DFT results

EuAg2Zn3 [P6/mmm]; DFT-r2SCAN; lightness in the CIE L*a*b* color space: 85; a* (CIELAB colour): 0.00; b*: 7; chroma (C*_ab): 7